Simulation summary

CuCd3 [P4/mmm] / r²SCAN / conventional cell volume 74.67 Å³ / number of formula units Z 1
UGa2O6 [P-31m] / r²SCAN / volume of the conventional unit cell (Z = 1) 100.4 Å³
B2 MoW / rev-vdW-DF2 / unit-cell volume 31.53 Å³ / number of formula units Z 1
GaCu2Y2 [Cmmm] / PET-OMat-S (machine-learned potential) / cell volume (10 atoms) 199.6 Å³
GeSc2SeTe3 [Imm2] / PBEsol / cell volume V 375.3 Å³ / number of atoms in the cell 14 / volume per atom 26.81 Å³
Ta4BTe8 [Pbam] / r2SCAN+rVV10 / unit cell volume 683.5 Å³ / number of atoms in the cell 26
CdAg2GeTe4 [I-42m] / r2SCAN-L / conventional cell volume 522.3 Å³ / number of atoms in the cell 16
ordered TiSi0.5Ge0.5 [Pmmm] / LDA / cell volume V 58.15 Å³ / number of atoms in the cell 4
K2CdCl4 [C2/m] / SevenNet-0+D3(BJ) (machine-learned potential) / volume of the unit cell (Z = 2) 379.3 Å³
Ga3AlNAs3 [P3m1] / PBEsol / volume of the unit cell 158.1 Å³ / number of formula units Z 1
Rh3Ru5 [Im-3m] / PBEsol / unit cell volume (Z = 2) 221.0 Å³ / volume per atom 13.81 Å³
Ti2WTa4C7 [Cm] / PBE / cell volume (Z = 2) 303.6 Å³
Pd4CoFe [P4/mmm] / PBEsol / cell volume 80.96 Å³ / number of formula units Z 1
GaPdNb [P6_3/mmc] / optB86b-vdW / unit-cell volume (Z = 2) 93.69 Å³ / volume per atom 15.62 Å³
Al5As2Bi3 [R3m] / r²SCAN / volume of the conventional unit cell (hexagonal axes) 847.6 Å³ / number of formula units Z 3
SnIn3Pt4 [I4/mmm] / PBEsol / cell volume 282.6 Å³ / number of formula units Z 2 / volume per atom 17.66 Å³